Simulation summary

| formula | symmetry | case | theory | remark | result | experiment |
|---|---|---|---|---|---|---|
| orthorhombic ordered Rb<sub>0.6</sub>Na<sub>0.4</sub>I | Immm, #71 | - | SevenNet-l3i5+D3(BJ) (machine-learned potential) | - | bulk elastic modulus 15 GPa | - |
| Mn5Si3O12 | Ia-3d | - | PBEsol, Reuss's bound at 300 K, on the crystal relaxed again in that | - | bulk elastic modulus 137 GPa | bulk modulus = 151.6 GPa (garnet (blythite), isothermal, high-pressure X-ray diffraction) |
| tetragonal FeMg<sub>2</sub>Pd<sub>9</sub> | P4/mmm, #123 | - | r2SCAN + spin-orbit coupling | - | μ<sub>orb</sub> of Fe (spins ∥ c) 0.050 μB | - |
| TaN (100) [Fm-3m] covered by MoO<sub>2</sub> (001) [P4<sub>2</sub>/mnm] | - | - | r2SCAN+rVV10 | - | W<sub>sep</sub> 2.61 J/m²; shortest interatomic distance across the interface 1.89 Å; work function difference (MoO<sub>2</sub> minus TaN) 1.23 eV | - |
| tetragonal AuCu<sub>2</sub>Li | I-4m2, #119 | - | optB88-vdW | - | electronic density of states near the Fermi level (within about 0.2 eV) 0.277 states/eV per atom; Fermi velocity averaged over the Fermi surface 9.570 10⁵ m/s | - |
| cubic CaF<sub>2</sub> (calcium fluoride) | Fm-3m, #225 | - | r2SCAN | - | static k value 7.2 | static permittivity = 6.81 (fluorite) |
| hexagonal NiO<sub>2</sub> (nickel dioxide) | P6<sub>3</sub>mc, #186 | freestanding sheet, 4 layers | PET-MAD-S 1.6+D3(BJ) (machine-learned potential) | - | cleavage energy E<sub>cl</sub> 0.33 J/m² | - |
| PrTeCl | P4/nmm | holes | r2SCAN + spin-orbit coupling | The undoped crystal's own electrons and holes change the coefficient by 10 μV/K or more up to 10¹⁸ per cm³ at 600 K and up to 10¹⁹ at 900 K, and the second set's often at heavier doping and lower temperature too. Those values hang on the gap, and on giving electrons and holes the same relaxation time. r2SCAN usually makes a gap too narrow. In the DFT code and without spin-orbit coupling, HSE06 gives these bands a gap of 1.01 eV | Seebeck coefficient at 900 K and a carrier concentration of 1e+18 cm⁻³ 11 μV/K; Seebeck coefficient at 900 K and a carrier concentration of 1e+19 cm⁻³ 300 μV/K; Seebeck coefficient at 900 K and a carrier concentration of 1e+20 cm⁻³ 211 μV/K; Seebeck coefficient at 900 K and a carrier concentration of 1e+21 cm⁻³ 80 μV/K | - |